compound	symmetry	case	theory	remark	result
zirconium tin selenide (ZrSn2Se6)	P-3m1, #164	-	rev-vdW-DF2	doubtful: the gap is so narrow that the bands may be inverted	hole conductivity effective mass (directional harmonic mean) 0.510 m₀
indium aluminum arsenide (In5AlAs6)	R3, #146	-	r2SCAN meta-GGA	-	hole conductivity effective mass (directional harmonic mean) 0.105 m₀
C6H2Br2N2O	P2_12_12_1, #19	under 4 GPa	BLYP+D3(BJ)	-	hole conductivity effective mass (directional harmonic mean) 4.180 m₀
SiSe2	I-42d, #122	under 6 GPa	TASK	-	hole conductivity effective mass (directional harmonic mean) 0.471 m₀
GaAl5P4As2	Cm	-1% biaxial strain in the (001) plane	r2SCAN meta-GGA	-	hole conductivity effective mass (directional harmonic mean) 0.386 m₀; strain-induced change in total energy 2.145 meV per atom; half-trace of the in-plane stress tensor (compression negative) -1.627 GPa
ordered K0.5Na0.5AgSe	P-3m1, #164	-	r2SCAN meta-GGA	-	hole conductivity effective mass (directional harmonic mean) 0.148 m₀
KLiZnTe2	I-4m2	-	HSE06 hybrid DFT	doubtful	hole conductivity effective mass (directional harmonic mean) 0.676 m₀
CaGaAsO	P6_3mc, #186	-	HSE06 hybrid DFT	-	hole conductivity effective mass (directional harmonic mean) 0.229 m₀
C16H4Br4N4	P-1, #2	-	MVS	doubtful	hole conductivity effective mass (directional harmonic mean) 1.151 m₀
BaAs2O4	R-3m, #166	-	TASK	-	hole conductivity effective mass (directional harmonic mean) 0.906 m₀
Cs3KRb2Au3F3	Cm	-	MS-B86bl	doubtful	hole conductivity effective mass (directional harmonic mean) 1.213 m₀
MgSnSeTe	P6_3mc, #186	-	vdW-DF	-	hole conductivity effective mass (directional harmonic mean) 0.461 m₀
AlB2N2As	Fmm2, #42	-	HSE06 hybrid DFT	doubtful	hole conductivity effective mass (directional harmonic mean) 0.626 m₀
potassium cadmium titanium oxide (K2CdTiO4)	I-4, #82	shear strain of +2.25% between the [001] and [110] directions	mBEEF	doubtful	hole conductivity effective mass (directional harmonic mean) 5.737 m₀
calcium tin selenide (Ca3SnSe4)	Pm-3m, #221	-	r2SCAN meta-GGA	-	hole conductivity effective mass (directional harmonic mean) 0.033 m₀
ordered Cs0.5K0.5InCl3	R3, #146	-	PBEsol+D3	-	hole conductivity effective mass (directional harmonic mean) 1.165 m₀; C11 41.53 GPa; C12 30.48 GPa; C13 20.41 GPa; C33 23.79 GPa; C44 -0.65 GPa
H2CdF4	C2/m, #12	under 7.5 GPa	optB88-vdW	-	hole conductivity effective mass (directional harmonic mean) 2.738 m₀
strontium bismuth tantalum oxide (Sr2BiTaO6)	Fm-3m, #225	-	WC	-	hole conductivity effective mass (directional harmonic mean) 0.350 m₀
beryllium copper aluminum telluride (Be2CuAlTe4)	I-42m, #121	-	DFT (PBEsol)	-	hole conductivity effective mass (directional harmonic mean) 0.286 m₀; arithmetic mean of the Voigt and Reuss shear moduli 31.73 GPa; Young's modulus (Voigt–Reuss–Hill average) 80.69 GPa; C11 86.87 GPa; C12 43.30 GPa
Cs2CaCl2I2	I4/mmm, #139	-	r2SCAN+D3(BJ)-ATM+SOC	-	hole conductivity effective mass (directional harmonic mean) 1.147 m₀
ScAuO3	Cmmm	-	DFT-LDA	doubtful	hole conductivity effective mass (directional harmonic mean) 2.511 m₀
SrAs2Se4	P1, #1	-	r2SCAN meta-GGA	-	hole conductivity effective mass (directional harmonic mean) 1.065 m₀; maximum zone-centre vibrational frequency of the computational cell 282.3 cm^-1
C2H8ClN5O	P-1, #2	-	HSE06+D3(BJ)	doubtful	hole conductivity effective mass (directional harmonic mean) 4.076 m₀
Li5HF4	R-3m, #166	+1.5% (0001) biaxial strain	SG4	-	hole conductivity effective mass (directional harmonic mean) 1.512 m₀; strain-induced change in total energy 1.060 meV per atom; half-trace of the in-plane stress tensor (compression negative) 2.194 GPa